DFT results

NiDy2BaO5 (Immm, orthorhombic); r2SCAN+U and HSE06; static dielectric constant 21.4
Nd5Sb3 (P6_3/mcm, hexagonal); r2SCAN+rVV10; ε2^inter(3 eV) 13; ε2^inter(5 eV) 11
Pd2Si3 (P63/mmc); r2SCAN; ε2^inter(0.5 eV) 35; ε2^inter(0.75 eV) 28; ε2^inter(1 eV) 18; ε2^inter(1.25 eV) 11; ε2^inter(1.5 eV) 8.9; ε2^inter(2 eV) 14
RuVAs (P-62m, hexagonal); r2SCAN; bulk modulus B0 189 GPa
Ni2Ba2RbF9 (R3m, rhombohedral); r2SCAN+U; hull distance 3 meV atom⁻¹; calculated density 5.32 g/cm^3
Al2Ba (Imma, orthorhombic); r2SCAN; ε2^inter(0.5 eV) 23; ε2^inter(0.75 eV) 19; ε2^inter(1 eV) 21; ε2^inter(1.25 eV) 30; ε2^inter(1.5 eV) 33; ε2^inter(2 eV) 27
CaO2 (Immm, orthorhombic), -2.25% (100) biaxial strain, out-of-plane dimension fixed; PBEsol; total energy per atom referenced to zero strain 10.46 meV atom⁻¹; direction-averaged in-plane stress σip (positive for tension) -5.670 GPa
ZnGeTeO6 (P-31c, trigonal); r2SCAN; me* in the ab plane 0.28 mₑ; electron mass parallel to the c-axis 0.34 mₑ
Ni5O12As2 (C2, monoclinic); HSE06; max abs(m) in Ni atomic spheres 1.72 Bohr magnetons; max abs(m) in O atomic spheres 0.35 Bohr magnetons
RuGaSr2O6 (Fm-3m, cubic); r2SCAN + spin-orbit coupling; orbital moment μL of O for spins parallel to the c axis 0.003 Bohr magnetons; local orbital moment on O for spin quantisation along the a axis 0.003 Bohr magnetons
NiSnF6·6H2O (R-3, rhombohedral); r2SCAN+U+rVV10; DOS effective mass md* of the conduction band 0.61 mₑ; effective DOS Nc (T = 300 K) 1.2e+19 cm^-3; CB1–CB2 separation within the CBM spin channel 1.15 eV; energy distance to the bottom of the conduction band of opposite spin 0.01 eV; hole effective mass mh* 9.0 mₑ; hole density-of-states effective mass 11 mₑ
Rh2Mg3 (I4/mmm, tetragonal); r2SCAN; ε2^inter(3 eV) 9.0; ε2^inter(5 eV) 5.0
Cu2GeS3 (Cmc2_1, orthorhombic); HSE06; volume 18.7 Å^3/atom
TiNbMoRh (P4mm); r2SCAN; bulk modulus B0 210 GPa
ScSbO4 (P21/c); LDA; hole conductivity effective mass (directional harmonic mean) 1.765 mₑ
MnFe (Pmmn); r2SCAN; bulk modulus B0 120 GPa